PET-MAD-S 1.6 (machine-learned potential) predicts that In3Ga3As4Sb2 in P3m1 has a cell volume V of 331.9 Å³ and a number of formula units Z of 1.

SevenNet-l3i5 (machine-learned potential) predicts that MgNb<sub>2</sub>O<sub>5</sub> in Cmcm has a cell volume V (32 atoms) of 406.2 Å³ and a volume per atom of 12.69 Å³.

SevenNet-0 (machine-learned potential) gives W<sub>2</sub>SO<sub>9</sub> in Cmmm a cell volume V (24 atoms) of 327.7 Å³.

DFT-r2SCAN gives Mg<sub>2</sub>IrO<sub>4</sub> in C2/m a cell volume V (42 atoms) of 421.3 Å³.

vdW-DF-cx gives rock-salt BaS in Fm-3m a cell volume V (Z = 4) of 258.7 Å³.

DFT-HSE06 gives IrNi in Pmmn a cell volume V (4 atoms) of 49.48 Å³ and a volume per atom of 12.37 Å³.

DFT-HSE06 predicts that SrMg2N2 in P-3m1 has a cell volume V of 71.25 Å³ and a number of atoms in the cell of 5.

MACE-MPA-0 (machine-learned potential) predicts that In3GaNAs3 in R3m has a cell volume V (hexagonal axes, Z = 3) of 600.6 Å³ and a volume per atom of 25.03 Å³.

DFT-r2SCAN predicts that Ba<sub>8</sub>RhPt<sub>2</sub>Sn in Cmmm has a cell volume V of 1112 Å³, a number of formula units Z of 2 and a volume per atom of 46.32 Å³.

SevenNet-0+D3(BJ) (machine-learned potential) gives SeOF<sub>2</sub> in Pca2<sub>1</sub> a cell volume V of 246.4 Å³ and a number of atoms in the cell of 16.

DFT-HSE06 predicts that BaSrPbRuO<sub>6</sub> in F-43m (remark: not the ground state) has a cell volume V of 579.1 Å³ and a number of formula units Z of 4.

PET-OMat-S (machine-learned potential) predicts that Mn<sub>2</sub>AlGa in P4/mmm has a cell volume V of 53.02 Å³, a number of formula units Z of 1 and a volume per atom of 13.26 Å³.

DFT-r2SCAN gives Na<sub>2</sub>PbNpS<sub>4</sub> in P2/m a cell volume V (Z = 1) of 194.0 Å³ and a volume per atom of 24.25 Å³.

DFT (LDA) predicts that Be6Te5Se in Cm has a cell volume V (24 atoms) of 497.1 Å³.

DFT-PBEsol predicts that CeAgAuGa<sub>2</sub> in P4/nmm has a cell volume V of 197.8 Å³ and a number of atoms in the cell of 10.

DFT-r2SCAN gives FrReF<sub>8</sub> in P4/nmm a cell volume V (Z = 2) of 331.6 Å³.

MACE-MPA-0 (machine-learned potential) predicts that BaIrGeO6 in P312 (remark: not the ground state) has a cell volume V (9 atoms) of 137.4 Å³ and a volume per atom of 15.26 Å³.

DFT-r2SCAN predicts that Dy<sub>4</sub>Zr<sub>3</sub>SnO<sub>14</sub> in R-3m has a cell volume V (hexagonal axes) of 859.3 Å³ and a number of formula units Z of 3.

DFT-r2SCAN predicts that LaB<sub>2</sub> in I4/mmm has a cell volume V of 115.9 Å³ and a number of atoms in the cell of 6.

DFT-PBEsol gives rhombohedral BiFeO3 in R3c a cell volume V (hexagonal axes) of 363.3 Å³ and a number of atoms in the cell of 30.

DFT-PBE gives ScGaAlN<sub>3</sub> in Cmcm a cell volume V of 241.7 Å³ and a number of atoms in the cell of 24.

DFT-r2SCAN predicts that InAlO<sub>3</sub> in P6<sub>3</sub>/mmc has a cell volume V (10 atoms) of 108.8 Å³.

MACE-MPA-0 (machine-learned potential) predicts that Ca<sub>2</sub>Mg<sub>2</sub>AgAu<sub>3</sub>Zn<sub>2</sub> in C2 has a cell volume V (Z = 2) of 426.6 Å³ and a volume per atom of 21.33 Å³.

HISS gives L12 Mg3In in Pm-3m a cell volume V (4 atoms) of 90.23 Å³.

MACE-MPA-0 (machine-learned potential) predicts that Nb2Mn2Ru2AlGa in P-4m2 has a cell volume V (8 atoms) of 115.8 Å³ and a volume per atom of 14.48 Å³.

PET-OMAD-S (machine-learned potential) gives SrZrO<sub>2</sub>S in P4mm a cell volume V of 89.96 Å³ and a number of atoms in the cell of 5.

DFT (LDA) predicts that SrZn(CO<sub>3</sub>)<sub>2</sub> in P-4n2 has a cell volume V of 253.2 Å³ and a number of atoms in the cell of 20.

DFT-PBEsol predicts that Mn<sub>3</sub>Ag<sub>3</sub>O<sub>4</sub> in R-3m (remark: not the ground state) has a cell volume V (hexagonal axes) of 465.9 Å³, a number of formula units Z of 3 and a volume per atom of 15.53 Å³.

rev-vdW-DF2 predicts that AgPd in P3m1 has a cell volume V of 64.80 Å³ and a number of formula units Z of 2.

r2SCAN+SOC predicts that NbSiC in P4/nmm has a cell volume V (6 atoms) of 71.38 Å³.

DFT-r2SCAN predicts that Ba<sub>3</sub>ZnSe<sub>4</sub> in R-3c has a cell volume V (hexagonal axes, 48 atoms) of 1572 Å³.

DFT-PBEsol predicts that Co<sub>2</sub>Pt<sub>3</sub>Cu in P4/mmm has a cell volume V of 78.39 Å³ and a number of atoms in the cell of 6.